Calculated properties

| Compound | Symmetry | Functional | Remark | ΔH$_{f}$ [eV per atom] | experiment |
|---|---|---|---|---|---|
| theta-alumina | - | PBE+D3(BJ) | doubtful: it includes the strain energy of another functional's geometry | -3.00 | Al2O3 (phase not stated): formation enthalpy = -399 kcal/mol |
| Na3AlF6 | P21/c | r²SCAN+rVV10 | - | -3.44 | formation enthalpy = -3284 kJ/mol, or -3.404 eV/atom (cryolite, 298 K) |
| tetragonal Ag$_{2}$MnSnSe$_{4}$ | No. 121 | DFT (PBE) | - | -0.28 | - |
| cubic AlB$_{3}$P$_{4}$ | No. 215 | DFT (PBEsol) | - | -0.21 | - |